DFT results

formula & space group & system & functional & calculated E$_{g}$ [eV] & experiment \\
\hline
PtZn$_{2}$O$_{4}$ & P4$_{1}$22, tetragonal & - & HSE06 & 3.5 & - \\
α-Sr$_{3}$P$_{2}$O$_{8}$ & R-3m, rhombohedral & +2% uniaxial deformation along [11-20], cell otherwise fixed & PBE0@PBE & 8.1 & - \\
LaPCl & C2/m, monoclinic & - & r²SCAN+rVV10 & 0.4 & - \\
CdCsBS$_{3}$ & Aem2, orthorhombic & - & HSE06 & 3.2 & - \\
GaCu$_{2}$Li & Fm-3m, cubic & - & r2SCAN & 0.0 & - \\
Ag$_{3}$Ti & I4/mmm, tetragonal & - & PBE & 0.0 & - \\
CuGaCl4 & P-42c & - & optB86b-vdW & 1.8 & - \\
SnZrRb$_{2}$Te$_{4}$ & Ama2, orthorhombic & - & r²SCAN+rVV10 & 0.6 & - \\
Bi$_{2}$GeO$_{5}$ & Cmc2$_{1}$, orthorhombic & - & HSE06 & 3.8 & Bi2GeO5 (orthorhombic, Cmc21): optical gap = 3.35 eV (powder, nanostructure, from absorption edge near 370 nm, nanosheet microflowers, UV-vis diffuse reflectance) \\
KNaCu4S4 & P2/m & - & rev-vdW-DF2 & 0.0 & - \\
B1 SrS & - & +1% uniaxial deformation along [001], cell otherwise fixed & HSE06@PBE & 3.5 & unstrained SrS (Fm-3m): band gap = 4.1 eV (298 K) \\
LiZn2GaO4 & Pc & - & HSE06 & 3.7 & - \\